When MgAl2VO6 in P1 (at 600 K) is calculated with r2SCAN+U, the phonon thermal conductivity (κ_ph) is 6.2 W/(m·K), the isotopically pure κ_ph is 6.2 W/(m·K), the κ_ph with boundary scattering for 100 nm grains is 5.0 W/(m·K), the thermal diffusivity α (lattice only) is 1.5 mm²/s, the C_V per unit volume is 4.06 MJ/(m³ K) and the mode-heat-capacity-weighted average anharmonic linewidth as a percentage of frequency is 3.4.
When Co4Pt5Cu in P4/mmm (+3% biaxial strain in the (001) plane) is calculated with LDA, the elastic strain energy is 22.66 meV/atom and the mean in-plane normal stress in the tension-positive convention is 8.746 GPa.
When VPd2Pt8 in C2/m is calculated with r2SCAN, the ΔH_f is -0.24 eV per atom.
When CdCo3N in Pm-3m is calculated with r2SCAN, the Co local moment is 1.25 Bohr magnetons, the Cd local moment is -0.06 Bohr magnetons and the N local moment is 0.12 Bohr magnetons.
We ran r2SCAN+rVV10 on C9H10O4 in P1 and found that its stiffness coefficient c44 is 9.3 GPa, its stiffness coefficient c55 is 22.6 GPa, its stiffness coefficient c66 is 7.0 GPa, its stiffness coefficient c14 is -1.5 GPa, its stiffness coefficient c15 is 9.9 GPa and its stiffness coefficient c16 is -0.8 GPa.
When CuMgMn4O8 in P1 is calculated with r2SCAN+U, the opposite-spin valence band edge below the VBM is 0.06 eV and the conduction band edge splitting ΔE_c between spin channels is 0.78 eV.
We ran r2SCAN+rVV10 on C12H12CuN2O6 in Cc and found that its K/μ is 3.12, its longitudinal wave velocity is 5.02 km s⁻¹, its transverse acoustic velocity is 2.38 km s⁻¹, its average sound velocity is 2.67 km s⁻¹, its θ_Debye is 373 K and its minimum lattice thermal conductivity is 1.2 W/(m·K).
When B4DyW in Pbam is calculated with r2SCAN, the stiffness coefficient c44 is 219 GPa, the stiffness coefficient c55 is 217 GPa and the stiffness coefficient c66 is 222 GPa.
When beryllium hexaaluminate (BeAl6O10) in P21/c is calculated with optB88-vdW, the ΔH_f is -3.31 eV per atom. Measurements on BeAl6O10 (phase not stated) find a formation enthalpy of -1342.6 kcal/mol (298 K).
We ran r2SCAN on TiW5 in Cmmm and found that its real dielectric function ε_1(633 nm) is -1.2 and its imaginary part of the dielectric constant at a wavelength of 633 nm is 24.
When Tb on Y's site in Y2ZnSe4 in Fd-3m (in the growth that favours it most) is calculated with r2SCAN+rVV10 with HSE06 band edges, the charge-state 0 formation energy (E_F at the VB maximum) is 0.11 eV.
We ran r2SCAN on Sr5Pt2Sn in I4/mcm and found that its average QTAIM atomic volume of Sr is 23.4 Å³, its average QTAIM atomic volume of Pt is 39.6 Å³ and its average QTAIM atomic volume of Sn is 65.0 Å³.